First-principles data

Rh3Ni2La (space group P6/mmm) / r²SCAN / shear elastic modulus 74 GPa / elastic modulus 194 GPa
Fe4MoTa (space group F-43m) / r²SCAN / Ta 5d projected DOS at the Fermi level (states/eV per Ta atom) 0.43 / Mo 4d projected DOS at the Fermi level (states/eV per Mo atom) 0.77 / Fe 3d projected DOS at the Fermi level (states/eV per Fe atom) 0.47
InAuSc (space group P-62m) / r²SCAN / calculated band-gap energy (incl. SOC) 0.00 eV
RuKO3 (space group R-3) / r²SCAN / cell volume per atom 14.6 A^3/atom
YbMn2Sb2 (space group P-3m1) / HSE06 / calculated smallest direct gap 1.65 eV
Ir2Si on Si(001), with segregated P / r²SCAN / γ_int -0.12 J/m2
CuPt6Cr (space group Fm-3m), at 4 GPa / r²SCAN / magnetic moment 0.36 Bohr magnetons per atom
MnMg3O4 (space group I4/mmm) / r²SCAN+U / electron effective mass mn* (density of states) 0.35 m_e / effective density of states at the conduction band edge at 300 K 5.2e+18 cm⁻³ / energy of the next same-spin conduction band above the lowest conduction band 1.48 eV / mh* 2.3 m_e / valence-band density-of-states effective mass 6.8 m_e / valence band effective density of states Nv at 300 K 4.5e+20 cm⁻³
Al3RhGd3Ge2 (space group P-62m) / r²SCAN / reflectance trough wavelength 480 nm / reflectivity at the bottom of the spectral dip 47 %
Zr4Hf2Sc (space group R-3m) / r²SCAN / minimum hafnium–zirconium bond distance d_min 3.13 Å / NN Sc–Sc separation 3.23 Å
Li2ZrS3 (space group C2/m) / r²SCAN / EFG Vzz (Zr) -0.65 ×10²¹ V/m² / ηQ(Zr) 0.13 / magnitude of e²qQ/h at the Zr site 2.78 MHz / Zr NQR frequency ν_NQR (highest line) 0.832 MHz
tetragonal thallium monoselenide / r²SCAN+rVV10 / rms vibrational amplitude of thallium along a single axis at T = 0 K 0.046 Å / rms vibrational amplitude of selenium along a single axis at T = 0 K 0.049 Å
ordered Hf0.25Zr0.75O2 (space group I-42m), Cr on the Hf site / HSE06 / transition level ε(2+/+) measured from the VBM 1.60 eV / transition level ε(2+/+) measured down from the CBM 4.24 eV / transition level ε(+/0) measured from the VBM 1.69 eV / transition level ε(+/0) measured down from the CBM 4.14 eV / transition level ε(0/-) measured from the VBM 2.34 eV / transition level ε(0/-) measured down from the CBM 3.50 eV
Sr2FeSnO6 (space group Fm-3m) / r²SCAN+U / density of states at the Fermi energy including spin-orbit interaction 0.15 per eV per atom
VCo (space group Pm-3m) / LDA / average DOS within approximately ±0.2 eV of the Fermi level 1.531 states/eV per atom / Fermi-surface average of vF 2.270 10⁵ m/s / spin polarisation in the vicinity of the Fermi level 33.26 % / largest local spin magnetic moment μ_spin 1.087 μ_B
C15 V2Ta, Mg on the Ta site, 1 of 8 replaced / TM / substitution energy 2.22 eV